Computed values

At the r²SCAN level, a neutral vacant Ir site (Va$_{\mathrm{Ir}}$) in orthorhombic intermetallic TaIr (Pmma) (Wyckoff 2f, x = 0.25, y = 0.5, z = 0.54, iridium-rich growth conditions) shows a formation enthalpy of 3.2 eV.
At the r2SCAN+rVV10 level, tetragonal ordered Rb$_2$Te$_{0.8}$S$_{0.2}$ (I4/m) shows an energy above the convex hull of 15 meV atom⁻¹, an atomization energy per atom of 2.62 eV atom⁻¹, a ρ$_{calc}$ of 3.23 g cm⁻³ and a formation energy per atom including spin-orbit coupling of -1.185 eV atom⁻¹.
According to r²SCAN, a dilute Ca solute in Mn3Sn2 (Pnma) (remark: it replaces Mn) has a dissolution energy at saturation of 1.90 eV and a volume change of the host lattice of 25.0 Å³ per solute atom.
At the r2SCAN + SOC level, tetragonal In$_2$Te$_2$S (I4$_1$md) shows a conductivity-to-relaxation-time ratio (undoped, a direction, 900 K) of 0.0016 ×10¹⁸ per Ω m s and a σ$_c$/τ (undoped, 900 K) of 0.00046 ×10¹⁸ per Ω m s.
At the HSE level, tetragonal intermetallic Ir$_3$Pd$_5$ (P4/mmm) shows an electronic density of states near the Fermi level (within about 0.2 eV) of 0.899 states/eV per atom.
According to r2SCAN+rVV10, Fm-3m NaF(100) on R-3c TeO3(01-12) has a work per unit area to separate the interface into two free surfaces of 0.271 J/m2, a closest atomic contact across the interface of 2.46 Å and an interface dipole of -1.04 eV.
At the r2SCAN and r2SCAN+rVV10 level, monoclinic hafnium tin fluoride HfSn$_2$F$_8$ (C2/m) shows a static dielectric constant κ of 13.
At the r²SCAN level, cubic intermetallic TaRhCu$_4$ (F$\bar{4}$3m) shows a C$_{11}$ of 355 GPa, a C$_{12}$ of 147 GPa and a C$_{44}$ of 80.4 GPa.
According to r²SCAN, hexagonal ordered Hf$_2$CTe$_{0.5}$S$_{0.5}$ (P$\bar{6}$m2) has a N(E$_F$) of 0.17 per eV per atom.
At the r²SCAN level, Sc3Pd2Si4 (C2/m) shows a number of 3d electrons per scandium atom in filled states of 1.9, a barycentre of the filled part of the Sc 3d band referenced to the Fermi energy of -2.11 eV, a number of 4d electrons per palladium atom in filled states of 9.3, a barycentre of the filled part of the Pd 4d band referenced to the Fermi energy of -4.15 eV, a number of 3p electrons per silicon atom in filled states of 3.1 and a barycentre of the filled part of the Si 3p band referenced to the Fermi energy of -3.51 eV.
According to r2SCAN+rVV10, the (21-30) surface of AcN (P63mc) has a γ$_{surf}$ of 0.9 J/m2.
According to r2SCAN + SOC, electrons as charge carriers in trigonal BaGe$_4$O$_9$ (barium tetragermanate) (P321) has a thermoelectric power at 900 K and a carrier density of 1e+18 cm⁻³ of -516 μV/K, a thermoelectric power at 900 K and a carrier density of 1e+19 cm⁻³ of -320 μV/K and a thermoelectric power at 900 K and a carrier density of 1e+20 cm⁻³ of -144 μV/K.